{"compound": "BeP2", "space_group": "I41/amd", "method": "r²SCAN+rVV10", "unit-cell volume [Å³]": 186.8, "number of atoms in the cell": 12}
{"compound": "TlO2H", "space_group": "Pmn2_1", "method": "r2SCAN meta-GGA", "unit-cell volume (8 atoms) [Å³]": 90.40}
{"compound": "Sn2Ag5Zr", "space_group": "Pmm2", "method": "r2SCAN meta-GGA", "unit-cell volume [Å³]": 157.1, "number of formula units Z": 1}
{"compound": "Ba4Te3Br2", "space_group": "C2/m", "method": "r²SCAN+rVV10", "unit-cell volume (18 atoms) [Å³]": 827.5, "volume per atom [Å³]": 45.97}
{"compound": "GeZrO3", "space_group": "Pnma", "method": "GGA-PBEsol", "unit-cell volume [Å³]": 248.9, "number of atoms in the cell": 20}
{"compound": "ZrTl2Br6", "space_group": "C2/m", "method": "GGA-PBEsol", "unit-cell volume [Å³]": 569.9, "number of formula units Z": 2}
{"compound": "Pu3MgRb2O12", "space_group": "R-3m", "method": "r2SCAN meta-GGA", "unit-cell volume (hexagonal axes, Z = 3) [Å³]": 914.8, "volume per atom [Å³]": 16.94}
{"compound": "VS", "space_group": "Cmcm", "method": "PBE+D3(BJ)-ATM", "unit-cell volume (Z = 4) [Å³]": 102.7}
{"compound": "CsCl-type IrSc", "method": "HSE06+D3", "unit-cell volume [Å³]": 31.46, "number of formula units Z": 1, "volume per atom [Å³]": 15.73}
{"compound": "HfCuLi2NaSe4", "space_group": "P-42m", "method": "GGA-PBE", "unit-cell volume (Z = 1) [Å³]": 240.6, "volume per atom [Å³]": 26.73}
{"compound": "CuIrZr", "space_group": "Cmcm", "method": "r²SCAN+D3(BJ)-ATM+SOC", "unit-cell volume (12 atoms) [Å³]": 194.6}
{"compound": "gamma-CuTi", "space_group": "P4/nmm", "method": "GGA-PBEsol", "unit-cell volume (Z = 2) [Å³]": 55.31, "volume per atom [Å³]": 13.83}